[r²SCAN+rVV10] triclinic C₂₈H₂₄O₄S₄ (space group P1̄, no. 2): S 3p electron count per atom (filled states) = 3.9, centre of gravity of the occupied S 3p states with respect to the top of the valence band = -2.99 eV
[r²SCAN+U] trigonal Eu1 F6 Li1 Ni1 (space group P3̄1c, no. 163): hull distance = 41 meV atom⁻¹, volumetric mass density = 4.90 g/cm3
[r2SCAN meta-GGA] orthorhombic Au3 Ga1 La2 (space group Imm2, no. 44): spectral width of the indefinite-permittivity range = 0.00 eV, mean imaginary dielectric constant ε₂ due to interband transitions at wavelengths of 800 to 2500 nm = 38
[r2SCAN meta-GGA] orthorhombic Ga2 Si2 Ti5 (space group Cmce, no. 64): electric field gradient Vzz at Ga = 7.69 ×10²¹ V/m², η of the EFG at Ga = 0.15, absolute value of the nuclear quadrupole coupling constant of gallium = 31.8 MHz, highest pure quadrupole resonance frequency of gallium = 16.0 MHz, electric field gradient Vzz at Si = 1.29 ×10²¹ V/m², η of the EFG at Si = 0.06
[r²SCAN+rVV10] monoclinic Au1 Ba4 Br2 Ir1 (space group P2/m, no. 10): intraband plasma frequency = 2.65 eV, √⟨v_F²⟩ = 3.83 ×10⁵ m/s, ρλ = 28.1 ×10⁻¹⁶ Ω m², minimum unscreened plasma frequency = 1.38 eV, largest principal plasma frequency = 3.20 eV, ρλ product along the best axis = 20.5 ×10⁻¹⁶ Ω m²
[HSE06 hybrid DFT] LaZr3F15 (space group R3m): calculated bandgap energy = 8.29 eV
[r2SCAN meta-GGA] tetragonal B2 Mg2 Ni5 Zn1 (space group P4/mbm, no. 127): spectral width of the indefinite-permittivity range = 0.00 eV, mean imaginary dielectric constant ε₂ due to interband transitions at wavelengths of 800 to 2500 nm = 43
[r2SCAN meta-GGA] Cu2InSe2S (space group Cmc21), (010) surface: workfunction = 5.55 eV
[r2SCAN meta-GGA] hexagonal As2 Pt2 Sr1 Y1 (space group P6₃/mmc, no. 194): plasma frequency along the a axis = 4.7 eV, plasma frequency ωp along c = 1.4 eV
[r2SCAN meta-GGA] tetragonal Al1 Cu4 Y2 Zn3 (space group P4̄m2, no. 115): modulus of elasticity in shear = 22.9 GPa, Young's modulus = 63.6 GPa, Poisson's ratio = 0.39, volumetric mass density = 6.50 g/cm3, modulus of hydrostatic compression = 97.6 GPa, universal elastic anisotropy index = 2.6
[r2SCAN meta-GGA] trigonal La1 Pt8 Y3 (space group P3m1, no. 156): 5d-projected local density of states at the Fermi level per eV per lanthanum atom = 0.45, 4f-projected local density of states at the Fermi level per eV per lanthanum atom = 0.065, 4d-projected local density of states at the Fermi level per eV per yttrium atom = 0.45, 5d-projected local density of states at the Fermi level per eV per platinum atom = 0.33
[BEEF-vdW] CsBa2SnS4Cl (space group P21/c): formation energy from the elements = -1.68 eV per atom